Crystal & Space group & System & Functional & Computed band-gap energy [eV] & measured \\
\hline
rock-salt KF & - & using the r²SCAN-relaxed structure & HSE06 with spin-orbit coupling & 8.24 & band gap 10.9 eV \\
Ir6TeS3 & R3, No. 146 & - & DFT-PBEsol & 0.00 & - \\